At the r2SCAN level, PbSrHf2O6 in I-42m shows a unit cell volume of 275.9 Å³ and a number of atoms in the cell of 20.